Task: estimate the r2SCAN, harmonic, at constant volume result for monoclinic Zr6Co2N (zirconium cobalt nitride) in P2_1/c, #14.
Answer: r²SCAN-calculated harmonic lattice heat capacity Cv at 298 K 206.1 J/(mol K)

Q: What does r2SCAN+rVV10, harmonic, at constant volume give for tetragonal CuBe2GaTe4 (copper beryllium gallium telluride) in I-42m, #121?
A: The r²SCAN-calculated harmonic lattice heat capacity Cv at 298 K is 179.2 J/(mol K).

Task: estimate the r2SCAN, harmonic, at constant volume result for cubic B2O3 in I2_13, #199 (at: H).
Answer: r²SCAN-calculated harmonic lattice heat capacity Cv at 298 K 61.0 J/(mol K)
Experimentally, B2O3 (phase not stated) has a heat capacity of 62.9 J/(mol K) (298.15 K).

Task: estimate the r2SCAN, harmonic, at constant volume result for monoclinic Rb2UWSb2O12 in C2/m, #12 (element: Rb).
Answer: r²SCAN-calculated harmonic lattice heat capacity Cv at 298 K 349 J/(mol K)

Q: What does r2SCAN, harmonic, at constant volume give for Na2ZnBr4 in Pnma?
A: The r²SCAN-calculated harmonic lattice heat capacity Cv at 298 K is 169.4 J/(mol K).

Q: What does r2SCAN, harmonic, at constant volume give for cubic Ba2InNbO6 (barium indium niobium oxide) in Fm-3m, #225?
A: The r²SCAN-calculated harmonic lattice heat capacity Cv at 298 K is 206 J/(mol K).

Task: estimate the r2SCAN+rVV10, harmonic, at constant volume result for Ruddlesden-Popper Ba2SnO4 in I4/mmm, #139.
Answer: r²SCAN-calculated harmonic lattice heat capacity Cv at 298 K 147.7 J/(mol K)

Q: What does r2SCAN, harmonic, at constant volume give for rhombohedral Mn-Ni-Ga compound MnNi4Ga3 in R-3m, #166?
A: The r²SCAN-calculated harmonic lattice heat capacity Cv at 298 K is 188.0 J/(mol K).

Task: estimate the r2SCAN, harmonic, at constant volume result for rhombohedral KIO3 in R3c, #161.
Answer: r²SCAN-calculated harmonic lattice heat capacity Cv at 298 K 102.0 J/(mol K)
When KIO3 (P1) is measured, the heat capacity is 106 J/(mol K) (298 K).

Task: estimate the r2SCAN, harmonic, at constant volume result for rhombohedral Sc8Ti9RhB36 (scandium titanium rhodium boride) in R-3m, #166.
Answer: r²SCAN-calculated harmonic lattice heat capacity Cv at 298 K 821 J/(mol K)

Task: estimate the r2SCAN, harmonic, at constant volume result for Sc2Ni2Sn in P4/mbm.
Answer: r²SCAN-calculated harmonic lattice heat capacity Cv at 298 K 118.5 J/(mol K)

Q: What does r2SCAN, harmonic, at constant volume give for orthorhombic CaAlO(BO3) in Ccc2, #37?
A: The r²SCAN-calculated harmonic lattice heat capacity Cv at 298 K is 111.3 J/(mol K).

Task: estimate the r2SCAN, harmonic, at constant volume result for cubic Mg2Pt6B (magnesium platinum boride) in Fm-3m, #225.
Answer: r²SCAN-calculated harmonic lattice heat capacity Cv at 298 K 203.4 J/(mol K)

Task: estimate the r2SCAN, harmonic, at constant volume result for Pb in P63/mmc.
Answer: r²SCAN-calculated harmonic lattice heat capacity Cv at 298 K 24.8 J/(mol K)
Measurements on Pb (Fm-3m) find a heat capacity of 26.5 J/(mol K) (293 K, approximate).

Q: What does r2SCAN, harmonic, at constant volume give for monoclinic SnSiO3 in P2/c, #13?
A: The r²SCAN-calculated harmonic lattice heat capacity Cv at 298 K is 87.0 J/(mol K).

Task: estimate the r2SCAN, harmonic, at constant volume result for tetragonal Sr3BN3 in P4/mmm, #123.
Answer: r²SCAN-calculated harmonic lattice heat capacity Cv at 298 K 139.3 J/(mol K)

Q: What does r2SCAN+rVV10, harmonic, at constant volume give for monoclinic KBaBO3 in C2/m, #12?
A: The r²SCAN-calculated harmonic lattice heat capacity Cv at 298 K is 109.8 J/(mol K).

Task: estimate the r2SCAN, harmonic, at constant volume result for double perovskite Ba2ScNbO6 in Fm-3m, #225.
Answer: r²SCAN-calculated harmonic lattice heat capacity Cv at 298 K 205 J/(mol K)

Task: estimate the r2SCAN, harmonic, at constant volume result for Cu3MoAsSe3 in R3m.
Answer: r²SCAN-calculated harmonic lattice heat capacity Cv at 298 K 187.2 J/(mol K)

Task: estimate the r2SCAN+rVV10, harmonic, at constant volume result for ZnAl2Te4 in I-4.
Answer: r²SCAN-calculated harmonic lattice heat capacity Cv at 298 K 163.1 J/(mol K)

Task: estimate the r2SCAN, harmonic, at constant volume result for half-Heusler TiFeSb.
Answer: r²SCAN-calculated harmonic lattice heat capacity Cv at 298 K 69.6 J/(mol K)

Task: estimate the r2SCAN+rVV10, harmonic, at constant volume result for monoclinic Cs2RbBi2Ta3O12 in P2_1/m, #11.
Answer: r²SCAN-calculated harmonic lattice heat capacity Cv at 298 K 404 J/(mol K)

Task: estimate the r2SCAN+rVV10, harmonic, at constant volume result for monoclinic Tm2C2Te in C2/m, #12.
Answer: r²SCAN-calculated harmonic lattice heat capacity Cv at 298 K 104.0 J/(mol K)

Task: estimate the r2SCAN, harmonic, at constant volume result for Ca2Ti3O8 in C2/m.
Answer: r²SCAN-calculated harmonic lattice heat capacity Cv at 298 K 244 J/(mol K)